Q: What does r²SCAN+rVV10 give for the 119Sn Mössbauer spectrum of Sb₂Sn₂Y₅ in No. 64?
A: The Sn isomer shift relative to CaSnO₃ or SnO₂ is 1.78 mm/s, the tin quadrupole splitting Δ is -0.88 mm/s, the EFG Vzz (Sn) is 10.6 ×10²¹ V/m² and the quadrupole asymmetry parameter for tin is 0.14.

Q: What does DFT (r2SCAN) give for the 119Sn Mössbauer spectrum of La₃Ni₂RhSn₃ in No. 189?
A: The Sn isomer shift relative to CaSnO₃ or SnO₂ is 1.78 mm/s, the tin quadrupole splitting Δ is -0.87 mm/s, the EFG Vzz (Sn) is 9.49 ×10²¹ V/m² and the quadrupole asymmetry parameter for tin is 0.80.

Task: estimate the DFT (r2SCAN) result for the 119Sn Mössbauer spectrum of CoSSn in No. 31.
Answer: Sn isomer shift relative to CaSnO₃ or SnO₂ 2.21 mm/s, tin quadrupole splitting Δ 2.08 mm/s, EFG Vzz (Sn) -24.0 ×10²¹ V/m² and quadrupole asymmetry parameter for tin 0.52

Task: estimate the DFT (r2SCAN) result for the 119Sn Mössbauer spectrum of Ga₃Pt₂SnSr₂ in No. 8.
Answer: Sn isomer shift relative to CaSnO₃ or SnO₂ 1.91 mm/s, tin quadrupole splitting Δ -0.68 mm/s, EFG Vzz (Sn) 8.09 ×10²¹ V/m² and quadrupole asymmetry parameter for tin 0.33

Q: What does r²SCAN+rVV10 give for the 119Sn Mössbauer spectrum of C₁₁H₁₄Cl₂N₂Sn in No. 2?
A: The Sn isomer shift relative to CaSnO₃ or SnO₂ is 1.41 mm/s, the tin quadrupole splitting Δ is 4.10 mm/s, the EFG Vzz (Sn) is -49.4 ×10²¹ V/m² and the quadrupole asymmetry parameter for tin is 0.07.

Q: What does r²SCAN+rVV10 give for the 119Sn Mössbauer spectrum of Sn₂Te₄Y in No. 63?
A: The Sn isomer shift relative to CaSnO₃ or SnO₂ is 3.18 mm/s, the tin quadrupole splitting Δ is 0.54 mm/s, the EFG Vzz (Sn) is -6.42 ×10²¹ V/m² and the quadrupole asymmetry parameter for tin is 0.22.

Q: What does DFT (r2SCAN) give for the 119Sn Mössbauer spectrum of AgAu₅Sn in No. 15?
A: The Sn isomer shift relative to CaSnO₃ or SnO₂ is 2.12 mm/s, the tin quadrupole splitting Δ is 0.93 mm/s, the EFG Vzz (Sn) is -11.2 ×10²¹ V/m² and the quadrupole asymmetry parameter for tin is 0.17.

Task: estimate the DFT (r2SCAN) result for the 119Sn Mössbauer spectrum of Y3Ni4Sn2 in C2/m.
Answer: Sn isomer shift relative to CaSnO₃ or SnO₂ 1.51 mm/s, tin quadrupole splitting Δ -0.77 mm/s, EFG Vzz (Sn) 9.10 ×10²¹ V/m² and quadrupole asymmetry parameter for tin 0.32

Q: What does DFT (r2SCAN) give for the 119Sn Mössbauer spectrum of Ag6Ga8Sn in R-3?
A: The Sn isomer shift relative to CaSnO₃ or SnO₂ is 2.76 mm/s, the tin quadrupole splitting Δ is -1.43 mm/s, the EFG Vzz (Sn) is 17.2 ×10²¹ V/m² and the quadrupole asymmetry parameter for tin is 0.00.

Task: estimate the DFT (r2SCAN) result for the 119Sn Mössbauer spectrum of OSn₂Sr₂Y₂ in No. 139.
Answer: Sn isomer shift relative to CaSnO₃ or SnO₂ 1.77 mm/s, tin quadrupole splitting Δ 0.20 mm/s, EFG Vzz (Sn) -2.35 ×10²¹ V/m² and quadrupole asymmetry parameter for tin 0.00

Task: estimate the DFT (r2SCAN) result for the 119Sn Mössbauer spectrum of Ca₂Cu₄Sb₃Sn in No. 115.
Answer: Sn isomer shift relative to CaSnO₃ or SnO₂ 2.24 mm/s, tin quadrupole splitting Δ 1.79 mm/s, EFG Vzz (Sn) -21.6 ×10²¹ V/m² and quadrupole asymmetry parameter for tin 0.00

Q: What does r²SCAN+rVV10 give for the 119Sn Mössbauer spectrum of SnSb4Te7 in P21/m?
A: The Sn isomer shift relative to CaSnO₃ or SnO₂ is 3.33 mm/s, the tin quadrupole splitting Δ is 0.68 mm/s, the EFG Vzz (Sn) is -8.22 ×10²¹ V/m² and the quadrupole asymmetry parameter for tin is 0.01.